With HSE06, we obtain for Cu₂ScTe₄Y (P2/m, no. 10) a calculated least direct gap of 1.30 eV, a calculated band gap with spin-orbit coupling of 0.69 eV, a density of 5.79 g/cm³ and an energy above competing phases of 22 meV/atom. Calculations on AgCo2Se4 (Fd-3m) with r²SCAN yield a plasma frequency of 2.65 eV, a rms Fermi velocity of 3.36 ×10⁵ m/s and a resistivity times mean free path of 24.5 ×10⁻¹⁶ Ω m². Calculations on Ti3GeCN (P-3m1) with r²SCAN yield an absorption of a small sphere in water (400 to 700 nm) of 17 μm²/μm³ and an absorption of a small sphere in water (700 to 1350 nm) of 4.4 μm²/μm³. Calculations on N₂Na₂Si (C2/m, no. 12) with PET-OMat-S (machine-learned potential) yield a shear modulus (Hill average) of 13.15 GPa, a Young's modulus (Hill average) of 35.68 GPa and a Poisson's ratio (Hill average) of 0.356. With SG4, we obtain for CdZr₂ (I4/mmm, no. 139) a density of states within about 0.2 eV of the Fermi level of 0.853 states/eV per atom and a mean Fermi velocity of 3.395 10⁵ m/s. Calculations on AsLaPdRhSb (P4/nmm, no. 129) with r²SCAN yield a mean interband ε2 from 800 to 2500 nm of 25. With r²SCAN, we obtain for Ba₂O₆RbRe (P2₁/c, no. 14) a quadrupole coupling size (Ba) of 51.9 MHz, a highest NQR line (Ba) of 28.3 MHz, a field gradient Vzz (Re) of 1.96 ×10²¹ V/m², a field gradient's asymmetry (Re) of 0.39, a quadrupole coupling size (Re) of 92.1 MHz and a highest NQR line (Re) of 26.9 MHz. Calculations on BaAg6Sb2 (P4/mmm) with r²SCAN yield a calculated band gap of 0.00 eV. Calculations on Br₉Cs₃Sb₂ (P-3m1, no. 164) with r2SCAN+rVV10 yield an electron density of states mass of 0.90 m_e, an effective density of conduction states at 300 K of 2.1e+19 per cm³, a distance to the next conduction band of 0.17 eV, a hole mass of 0.89 m_e, a hole density of states mass of 1.8 m_e and an effective density of valence states at 300 K of 6.1e+19 per cm³. Calculations on HfIrZn₁₁ (C2/m, no. 12) with r²SCAN yield an interband ε2 (3 eV) of 18 and an interband ε2 (5 eV) of 8.1. Calculations on AgAu₄Ba₂In₃ (P-4m2, no. 115) with r²SCAN yield a density of 9.65 g/cm³. With r2SCAN+rVV10 shifted to the HSE06 gap, we obtain for AsCsNaTl (Imm2, no. 44) a refractive index at 589 nm (along a) of 3.48, a refractive index at 589 nm (along b) of 2.75 and a refractive index at 589 nm (along c) of 2.46. Calculations on Tl2Hg3S4 (C2/c) with r2SCAN+rVV10 yield a field gradient Vzz (Tl) of -11.6 ×10²¹ V/m² and a field gradient's asymmetry (Tl) of 0.92. Calculations on electrons in the conduction band of cubic BaCl₂ (Fm-3m, no. 225) with HSE06 with spin–orbit coupling yield a Seebeck coefficient at 900 K (doping 1e+18 per cm³) of -731 μV/K, a Seebeck coefficient at 900 K (doping 1e+19 per cm³) of -533 μV/K, a Seebeck coefficient at 900 K (doping 1e+20 per cm³) of -337 μV/K and a Seebeck coefficient at 900 K (doping 1e+21 per cm³) of -156 μV/K. Calculations on YMn2GaZr2N6 (Cm) with r²SCAN yield a magnetic moment of 0.00 μB per atom. Calculations on ordered Zr₀.₅Ti₀.₅As (P6₃mc, no. 186) with r²SCAN yield a bulk modulus of 126 GPa. Calculations on AgBaFPo (P4/nmm, no. 129) with r2SCAN shifted to the HSE06 gap with spin–orbit coupling yield a calculated onset above band gap of 0.09 eV, an onset of direct absorption at 10 per μm of 2.42 eV, a direct absorption at 589 nm of 6.1 per μm and an efficiency of an ideal solar cell 0.5 μm thick by direct absorption of 28.9 %. Calculations on EuIn₂Rh (Cmcm, no. 63) with r²SCAN yield a field gradient Vzz (In) of 7.53 ×10²¹ V/m², a field gradient's asymmetry (In) of 0.33, a quadrupole coupling size (In) of 141 MHz and a highest NQR line (In) of 23.2 MHz. With r2SCAN shifted to the HSE06 gap, we obtain for BiO₁₁Sr₂V₃ (P-1, no. 2) an onset of direct absorption at 1 per μm of 4.08 eV, a calculated onset above band gap of 0.03 eV, an onset of direct absorption at 10 per μm of 4.80 eV, a direct absorption at 589 nm of 0.00 per μm and an efficiency of an ideal solar cell 0.5 μm thick by direct absorption of 0.0 %. Calculations on Ac3WO6Cl3 (P63/m) with r²SCAN yield a volume of 17.5 Å³ per atom. Calculations on SiGe(100) covered by VPd₂ with r2SCAN with HSE06 band edges (remark: this method failed its lab check) yield an electron barrier of 0.73 eV and a hole barrier of 0.31 eV. With r2SCAN+rVV10, we obtain for K₂Li₂Se₄U (C2/m, no. 12) (300 K) a frequency below which heat is carried in 100 nm grains (50%) of 54 cm-1 and a frequency below which heat is carried in 100 nm grains (90%) of 126 cm-1. With r²SCAN, we obtain for Al₄La₂Pd₃Sc (P-4m2, no. 115) an electrons per atom (filled shells, La 5d) of 2.1, a band centre from the Fermi level (filled shells, La 5d) of -1.98 eV, an electrons per atom (filled shells, La 4f) of 0.1, a band centre from the Fermi level (filled shells, La 4f) of -1.54 eV, an electrons per atom (filled shells, Sc 3d) of 1.7 and a band centre from the Fermi level (filled shells, Sc 3d) of -1.43 eV. With PBEsol, we obtain for CdAlSiN3 (P21) an electron effective mass of 0.34 electron masses. With r²SCAN, we obtain for SZr₂ (Pnnm, no. 58) (600 K) a cubic forces at classical thermal displacements percent of harmonic of 20, a four phonon percent of heat carrying phonons scattering of 4 and a tunnelling percent of conductivity of 10. With HSE03+SOC, we obtain for Se₃Zr (P2₁/m, no. 11) (-1.5% biaxial strain parallel to (001)) a calculated smallest direct gap of 0.905 eV. Calculations on Br₆In₂NaU (R3, no. 146) with r2SCAN+U yield an electrons per atom (filled shells, Br 4p) of 5.4 and a band centre from the valence band top (filled shells, Br 4p) of -3.37 eV. With r²SCAN, we obtain for Mo₂Nb₂Ti₅ (C2/m, no. 12) a mean Bader charge (Ti) of 0.84 e, a mean Bader charge (Nb) of -0.47 e and a mean Bader charge (Mo) of -1.63 e. With r²SCAN, we obtain for In₂Pd₉Zr (P4/mmm, no. 123) a mean Bader basin volume (Zr) of 12.3 Å³, a mean Bader basin volume (Pd) of 16.7 Å³ and a mean Bader basin volume (In) of 14.8 Å³. With r2SCAN+D3(BJ)-ATM, we obtain for As₂LuNaO₆ (R3, no. 146) a calculated smallest direct gap of 1.756 eV. With r²SCAN, we obtain for PdPt₂Sr₂ (Immm, no. 71) an electron phonon coupling lambda of 0.33, a three lowest branches share of lambda of 34 %, a superconducting temperature of 0.00 K, a superconducting temperature anisotropic of 0.10 K, a Sommerfeld coefficient with phonon enhancement of 6.3 mJ/(K² mol of formula units) and a states of both spins at Fermi level of 0.41 per eV per atom. With r2SCAN with HSE06 band edges, we obtain for a N-on-O substitution (N_O) in Bi₄O₁₁Ta₂ (P-1, no. 2) (2i site at (0.09, 0.61, 0.12)) (remark: further charges may be stable) a zero phonon line (electron capture at charge 0) of 3.03 eV, a relaxation energy (electron capture at charge 0) of 0.83 eV, a mean phonon energy (electron capture at charge 0) of 50 meV, a lower bound on the Huang Rhys factor (electron capture at charge 0) of 16.7, a classical barrier to nonradiative capture (electron capture at charge 0) of 1.46 eV and an emission peak if radiative (electron capture at charge 0) of 2.20 eV.